Computed values

formula  space group  theory  total magnetic moment [μB per formula unit]
U3P2S2  I-4  r2SCAN  8.00
ZrNiAu  Pnma  r2SCAN  0.00